With r²SCAN, we obtain for YbGa [Pm-3m] a unit cell volume of 44.74 Å³, a number of formula units Z of 1 and a volume per atom of 22.37 Å³.

With PBE, we obtain for Ga2AlPAs2 [Imm2] a unit cell volume (12 atoms) of 272.2 Å³.

Calculations on NaAsSe2 [R-3m] with r²SCAN yield a volume of the unit cell (hexagonal axes, Z = 3) of 276.6 Å³.

Calculations on Zn4TeSe3 [P-43m] with Stillinger-Weber (force field) yield a unit cell volume (8 atoms) of 194.4 Å³.

With HSE06+D3, we obtain for As23Te2S24Br23 [P1] a cell volume V of 1762 Å³, a number of atoms in the cell of 72 and a volume per atom of 24.47 Å³.

With r²SCAN, we obtain for ordered NbGe0.75Sn0.25 [Pm] a volume of the unit cell of 155.5 Å³, a number of atoms in the cell of 8 and a volume per atom of 19.44 Å³.

Calculations on InAuZr [P6_3mc] with r²SCAN yield a conventional cell volume of 126.7 Å³, a number of atoms in the cell of 6 and a volume per atom of 21.12 Å³.

With PBEsol, we obtain for MnAl [Pm-3m] a volume of the conventional unit cell (Z = 1) of 24.76 Å³.

Calculations on Co19Pr5B6 [P6/mmm] with r²SCAN yield a conventional cell volume (30 atoms) of 377.7 Å³.

Calculations on CoLa3O7 [Cmcm] with r²SCAN yield a unit-cell volume (Z = 4) of 607.6 Å³ and a volume per atom of 13.81 Å³.

Calculations on BiLiO2 [I4mm] with r²SCAN yield a conventional cell volume of 135.0 Å³, a number of formula units Z of 2 and a volume per atom of 16.88 Å³.

Calculations on V2Al5Fe [Cmmm] with PBEsol yield a unit cell volume (16 atoms) of 226.5 Å³.

Calculations on RhTa5 [C2/m] with r²SCAN yield a cell volume V (12 atoms) of 207.0 Å³ and a volume per atom of 17.25 Å³.

With r²SCAN, we obtain for ZnThAsN [P4/nmm] a unit-cell volume (8 atoms) of 151.6 Å³.

Calculations on Zr2K2Rb4Se2BrClF8 [P4mm] with r²SCAN yield a conventional cell volume (20 atoms) of 514.8 Å³.

Calculations on monoclinic YLiO2 with r²SCAN0 yield a cell volume of 204.8 Å³ and a number of formula units Z of 4.

Calculations on NbSr2O4 [I4/mmm] with HSE06 yield a unit cell volume of 203.0 Å³ and a number of atoms in the cell of 14.

Calculations on KLaTi2Se6 [P4/mmm] with PBEsol yield a cell volume (10 atoms) of 242.1 Å³ and a volume per atom of 24.21 Å³.

Calculations on In2Al4As3Sb3 [P3m1] with PET-OMAD-S+D3(BJ) (machine-learned potential) yield a unit cell volume of 321.0 Å³ and a number of formula units Z of 1.

Calculations on Ga7Pd5La [Imm2] with r²SCAN yield a conventional cell volume of 435.8 Å³, a number of atoms in the cell of 26 and a volume per atom of 16.76 Å³.

With PET-OMat-S (machine-learned potential), we obtain for ZnScMg [P-62m] a unit cell volume (Z = 3) of 179.5 Å³.

Calculations on LiOsO3 [R-3] with r²SCAN yield a conventional cell volume (hexagonal axes, 30 atoms) of 324.6 Å³ and a volume per atom of 10.82 Å³.

With WC, we obtain for GaAlSb2 [P-4m2] a unit cell volume of 115.2 Å³, a number of formula units Z of 1 and a volume per atom of 28.81 Å³.

Calculations on IrSr4O6 [R-3c] with r²SCAN yield a volume of the conventional unit cell (hexagonal axes, Z = 6) of 977.5 Å³.

Calculations on Cu5Au2Ag [Cmmm] with EAM (force field) yield a volume of the unit cell (Z = 2) of 223.7 Å³.

With PBE, we obtain for ordered Al0.25In0.75P0.5As0.5 [Fmm2] a cell volume (32 atoms) of 842.3 Å³ and a volume per atom of 26.32 Å³.

Calculations on Mg2SrS3 [P-3m1] with r²SCAN yield a unit cell volume of 124.1 Å³ and a number of atoms in the cell of 6.

With PBEsol, we obtain for LaY2NO2 [P-3m1] a unit cell volume of 88.05 Å³ and a number of atoms in the cell of 6.

Calculations on indium metaphosphate [Cc] with PBE yield a cell volume (Z = 4) of 723.9 Å³ and a volume per atom of 13.92 Å³.

Calculations on boron nitride [Fmm2] with r²SCAN+rVV10 yield a unit-cell volume (Z = 4) of 71.05 Å³.

With PBE+U, we obtain for BaV2O6·H2O [P2_12_12_1] a volume of the conventional unit cell (Z = 4) of 697.9 Å³ and a volume per atom of 14.54 Å³.

With vdW-DF2, we obtain for barium sulphate [Pnma] a cell volume (Z = 4) of 370.8 Å³.